DFT results

* AlAs(110) on top of InGaAs₂(100) [zincblende (110)], fit 3: HSE06 (remark: this method missed its lab check) valence band offset Ev(film) − Ev(substrate) -0.71 eV, conduction band offset Ec(film) − Ec(substrate) 0.68 eV
* SiO₂(110) [I-42d] on top of TlAlF₄(001): r²SCAN+rVV10 with HSE06 band edges valence band offset Ev(film) − Ev(substrate) -0.98 eV, conduction band offset Ec(film) − Ec(substrate) 1.58 eV
* C2/c MgGeO3(110) on R-3m SnSb2Te4(0001): r²SCAN+rVV10 with HSE06 band edges valence band offset Ev(film) − Ev(substrate) -3.27 eV, conduction band offset Ec(film) − Ec(substrate) 1.10 eV
* BaAl₂Te₄(100) on top of KCl(100): r²SCAN+rVV10 with HSE06 band edges valence band offset Ev(film) − Ev(substrate) 2.32 eV, conduction band offset Ec(film) − Ec(substrate) -2.27 eV
* F-43m InAs(110) on F-43m ZnTe(110): r²SCAN+rVV10 with HSE06 band edges valence band offset Ev(film) − Ev(substrate) 0.150 eV, conduction band offset Ec(film) − Ec(substrate) -1.59 eV
* OsAl₂(101) on top of Si(110): r²SCAN+rVV10 with HSE06 band edges valence band offset Ev(film) − Ev(substrate) 0.232 eV, conduction band offset Ec(film) − Ec(substrate) 0.150 eV
* I-42d CdGeAs2(100) on P-4m2 AlInAs2(001) [zincblende (100)], fit 4: HSE06 (remark: not checked against measurements) valence band offset Ev(film) − Ev(substrate) 0.22 eV, conduction band offset Ec(film) − Ec(substrate) -0.74 eV
* BP(111)B on top of cubic GaN(111)A, fit 3: r²SCAN+rVV10 with dielectric-dependent hybrid r²SCAN band edges (remark: not checked against measurements) valence band offset Ev(film) − Ev(substrate) 2.03 eV, conduction band offset Ec(film) − Ec(substrate) 0.54 eV
* Bi₂GeTe₄(0001) on top of trigonal Si₃N₄(10-10): r²SCAN+rVV10 with HSE06 band edges valence band offset Ev(film) − Ev(substrate) 1.38 eV, conduction band offset Ec(film) − Ec(substrate) -4.42 eV
* Pm-3m ScF3(110) on F-43m AlP(110): r²SCAN+rVV10 with HSE06 band edges valence band offset Ev(film) − Ev(substrate) -5.27 eV, conduction band offset Ec(film) − Ec(substrate) 1.26 eV
* cubic SrZrO₃(100) on top of TlAsS₂(001): r²SCAN+rVV10 with HSE06 band edges valence band offset Ev(film) − Ev(substrate) -0.89 eV, conduction band offset Ec(film) − Ec(substrate) 1.81 eV
* MgTa₂O₆(101) on top of ScTaO₄(010): r²SCAN+rVV10 with HSE06 band edges valence band offset Ev(film) − Ev(substrate) 0.0499 eV, conduction band offset Ec(film) − Ec(substrate) -1.30 eV